DFT results

Task: estimate the PET-OMat-S+D3(BJ) (machine-learned potential) result for Sr3Si2As4 in C2/c, No. 15.
Answer: volume of the conventional unit cell (36 atoms) 949.5 Å³

Q: What does PET-OMat-S (machine-learned potential) give for the Ru-Rh-Ti compound RuRh4Ti5 in P4/mmm, No. 123?
A: The volume of the conventional unit cell is 149.0 Å³, the number of formula units Z is 1 and the volume per atom is 14.90 Å³.

Task: estimate the MACE-MPA-0 (machine-learned potential) result for La2Rh3Ge in R-3m.
Answer: volume of the conventional unit cell (hexagonal axes) 349.9 Å³, number of atoms in the cell 18 and volume per atom 19.44 Å³

Task: estimate the DFT-HSE06 result for lithium zinc indium telluride (LiZn2InTe4) in Pmn21, No. 31.
Answer: volume of the conventional unit cell 495.2 Å³ and number of atoms in the cell 16